Cd(NH3)2I2 [No. 12] was studied in r2SCAN+rVV10, where its mean Bader basin volume (Cd) equals 17.5 Å³, its mean Bader basin volume (N) equals 16.5 Å³, its mean Bader basin volume (H) equals 4.2 Å³ and its mean Bader basin volume (I) equals 48.9 Å³.

KLiSc2Si4O12 [No. 12] (temperature: 300) was studied in Boltzmann equation in PET-MAD, on a structure that the potential relaxed and DFT didn't, where its mean lattice thermal conductivity at 300 K by the Boltzmann equation in a learned potential equals 8.26 W/(m K), its lattice thermal conductivity in its best direction at 300 K by the Boltzmann equation in a learned potential equals 11.93 W/(m K), its mean lattice thermal conductivity with one isotope of each element at 300 K by the Boltzmann equation in a learned potential equals 8.32 W/(m K) and its share of the lattice thermal conductivity that is tunnelling between modes at 300 K by the Boltzmann equation in a learned potential equals 6.94 %.